First-principles data

AlNb(PO4)2(SO4) [Cc] | r²SCAN | phonon cutoff frequency 1359 cm⁻¹ | highest longitudinal-optic mode frequency at the Brillouin zone centre 1359 cm⁻¹ | average phonon frequency ⟨ω⟩ 529 cm⁻¹ | θ<sub>D</sub> (from mean phonon frequency) 1014 K | largest phonon band gap 156 cm⁻¹ | zero-point energy (ZPE) 98.3 meV atom⁻¹
CuCoSnS4 [Imma] | r²SCAN | phonon cutoff frequency 401 cm⁻¹ | average phonon frequency ⟨ω⟩ 234 cm⁻¹ | θ<sub>D</sub> (from mean phonon frequency) 448 K | largest phonon band gap 0 cm⁻¹ | zero-point energy (ZPE) 43.5 meV atom⁻¹ | gravimetric heat capacity at constant volume (298 K) 0.420 J/g·K
Ag<sub>2</sub>Bi<sub>2</sub>Al<sub>2</sub>S<sub>3</sub>Cl<sub>8</sub> [No. 190] | r2SCAN+rVV10 | phonon cutoff frequency 564 cm⁻¹ | average phonon frequency ⟨ω⟩ 181 cm⁻¹ | θ<sub>D</sub> (from mean phonon frequency) 348 K | largest phonon band gap 107 cm⁻¹ | zero-point energy (ZPE) 33.7 meV atom⁻¹ | gravimetric heat capacity at constant volume (298 K) 0.362 J/g·K
ZnScInS<sub>4</sub> [No. 74] | r²SCAN | phonon cutoff frequency 389 cm⁻¹ | highest longitudinal-optic mode frequency at the Brillouin zone centre 386 cm⁻¹ | average phonon frequency ⟨ω⟩ 205 cm⁻¹ | θ<sub>D</sub> (from mean phonon frequency) 394 K | largest phonon band gap 0 cm⁻¹ | zero-point energy (ZPE) 38.2 meV atom⁻¹